[PBEsol] Sb2Te3 (diantimony tritelluride) (Immm, no. 71): unit cell volume = 611.9 Å³, number of atoms in the cell = 20